Simulation summary

DFT (PBEsol) predicts that MgCdS2 (I-42d) has a cell volume of 377.1 Å³ and a number of formula units Z of 4.

EAM (force field) predicts that TaPd (P4/nmm, #129) (remark: doubtful: it relaxed to a cell whose proportions differ from the given one's by over 8%) has a cell volume (Z = 2) of 68.58 Å³.

PET-OMAD-S (machine-learned potential) predicts that A15 Nb3Pt (Pm-3n) has a cell volume (8 atoms) of 135.2 Å³ and a volume per atom of 16.90 Å³.

DFT (LDA) gives Ba2Pt2Zn (Immm, #71) a cell volume (10 atoms) of 243.0 Å³.

DFT (r2SCAN) predicts that PtNi (R-3m) has a cell volume (hexagonal axes, Z = 3) of 80.26 Å³.

SevenNet-0 (machine-learned potential) gives monoclinic GaAlO3 (C2/m, #12) a cell volume (20 atoms) of 203.6 Å³.

MACE-MPA-0 (machine-learned potential) predicts that Ag2ZrSe3 (Cmc2_1, #36) has a cell volume of 667.7 Å³, a number of formula units Z of 4 and a volume per atom of 27.82 Å³.

DFT (r2SCAN) gives BiCu3O2(SeO3)2Cl francisite a cell volume (30 atoms) of 444.3 Å³.

SevenNet-0 (machine-learned potential) gives Ca3Nb2O8 (R-3m, #166) a cell volume (hexagonal axes) of 590.3 Å³ and a number of formula units Z of 3.

DFT (PBE) predicts that Zn2InAlGa2O8 (Cm, #8) has a cell volume of 317.3 Å³, a number of formula units Z of 2 and a volume per atom of 11.33 Å³.

SevenNet-0 (machine-learned potential) gives Fe5Pt3 (Cmmm, #65) (remark: doubtful: it relaxed to a cell whose proportions differ from the given one's by over 8%) a cell volume (Z = 2) of 213.8 Å³.

SCAN+rVV10 gives CdHg3Te4 (Amm2, #38) a cell volume of 574.8 Å³ and a number of formula units Z of 2.